1. zinc-blende CdS [F-43m], +6.75% shear strain between [001] and [110]: PBEsol+D3(BJ) (remark: doubtful) direction-averaged optical dielectric constant 6.473, static refractive index n(0) averaged over directions 2.544 [measured: unstrained CdS (hawleyite, F-43m): refractive index = 2.5 (at 589 nm); unstrained CdS (zincblende, F-43m): electronic permittivity = 5.27]
2. LaCuTeS [P2₁/c, No. 14]: r²SCAN Bader volume averaged over La sites 21.3 Å3, Bader volume averaged over Cu sites 14.6 Å3, Bader volume averaged over Te sites 33.9 Å3, Bader volume averaged over S sites 25.3 Å3
3. AlSb₀.₁₂₅As₀.₈₇₅/ZnSe heterojunction, coherently strained to (110)-oriented GaAs: HSE06 + SOC (remark: this method failed a lab check: barrier for electrons) conduction band offset ΔEc (positive if lower in the first layer) -0.124 eV
4. La₇AgMn₈O₂₄ [Pm-3m, No. 221]: r2SCAN+U magnetic moment per atom 0.8 μ_B/atom
5. TaCu₅ [P4/mmm, No. 123]: HSE06 volume per atom 13 Å³ per atom
6. Y4AuAl12 [Im-3m], (110) surface: r²SCAN surface energy σ 1.3 J m⁻²
7. α-BaAl₂Ge₂, valence-band holes: HSE06 + SOC absolute Seebeck coefficient S(T = 600 K) at doping level N = 1e+18 cm⁻³ -24 μV K⁻¹, absolute Seebeck coefficient S(T = 600 K) at doping level N = 1e+19 cm⁻³ -19 μV K⁻¹, absolute Seebeck coefficient S(T = 600 K) at doping level N = 1e+20 cm⁻³ 30 μV K⁻¹, absolute Seebeck coefficient S(T = 600 K) at doping level N = 1e+21 cm⁻³ 46 μV K⁻¹
8. K2MnF6 [P63mc]: r2SCAN + SOC m_orb(Mn) for M ∥ c -0.017 Bohr magnetons
9. Hf2TiN [P63/mmc]: r²SCAN density of electronic states g(E) within roughly 0.2 eV on either side of the Fermi level 0.787 states/eV per atom
10. Li3VO4 [I-42m]: optB86b-vdW E_f -2.5 eV atom⁻¹
11. Ba₄Sb₂O(101)/Si₂N₂O(100), coincidence cell 2: r2SCAN+rVV10 with HSE06 band edges valence band offset ΔEv (positive if lower in the substrate) 2.32 eV, conduction band offset ΔEc (positive if lower in the substrate) -3.38 eV
12. Cu3Se2 [R32]: r²SCAN dNN(Cu–Se) 2.45 Å
13. Sm₂Ta₃O₈S₂ [Pnnm, No. 58]: r²SCAN (remark: 4f levels left out) computed electronic band gap 1.2 eV
14. IrBr₃ (2L): r2SCAN+rVV10 separation work 0.228 J m⁻², tangential stiffness 11.8 GPa/nm, z_min(upper-layer nuclei) − z_max(lower-layer nuclei) 3.22 Å
15. PbCd4O5 [I4/m]: HSE06 computed electronic band gap 1.5 eV
16. WNi [P4/mmm, No. 123], at the lattice parameters of WIr: LDA density of electronic states g(E) within roughly 0.2 eV on either side of the Fermi level 1.031 states/eV per atom, average band velocity magnitude at EF 3.712 10⁵ m/s, highest spin magnetic moment among all atomic sites 0.000 Bohr magnetons
17. Pd₂Si₅GeP₄ [P1, No. 1], -1.5% [010] uniaxial strain: PBEsol0 computed electronic band gap 1.0 eV
18. NaCl-type dysprosium monoselenide, (100) surface, top layer DySe, then DySe: r²SCAN vacuum work function 2.7 eV
19. TiSn₇O₁₆ [Immm, No. 71], electrons in the conduction band: HSE06 + SOC absolute Seebeck coefficient S(T = 900 K) at doping level N = 1e+18 cm⁻³ -480 μV K⁻¹, absolute Seebeck coefficient S(T = 900 K) at doping level N = 1e+19 cm⁻³ -286 μV K⁻¹, absolute Seebeck coefficient S(T = 900 K) at doping level N = 1e+20 cm⁻³ -120 μV K⁻¹
20. TaAgS₂ [P6₃/mmc, No. 194], (10-10) surface, 8.5 Å thin film: SevenNet-l3i5 (machine-learned potential) surface energy σ 0.9 J m⁻²
21. Ni₂ZnAl [Fm-3m, No. 225]: r²SCAN dNN(Ni–Al) 2.47 Å, dNN(Ni–Zn) 2.47 Å
22. K₄Pu₃SbS₈ [R-3m, No. 166]: r2SCAN+rVV10 density of states effective mass for electrons 15 mₑ, conduction band effective density of states Nc at 300 K 1.5e+21 cm^-3, separation between the lowest conduction band and the next one of the same spin 0.00 eV, energy separation to the opposite-spin conduction band minimum 0.57 eV, hole DOS mass mdh 21 mₑ, valence band effective density of states Nv at 300 K 2.5e+21 cm^-3
23. Y₃Mg₃CuGa₂ [P-62m, No. 189]: r²SCAN unscreened free-carrier plasma energy ħω_p 3.13 eV, smallest principal Drude plasma energy ħω_p 1.91 eV, lowest plasmon energy ħω_pl 12.90 eV, −Re(ε)/Im(ε) at a wavelength of 633 nm 0.19, αs (opaque sample) 40 %, T_vis of a 10 nm film 22 %
24. film of fcc Co(110) on SiB₃(010): r2SCAN+rVV10 (remark: this method failed a lab check: work of separation) interface separation energy 3.77 J m⁻²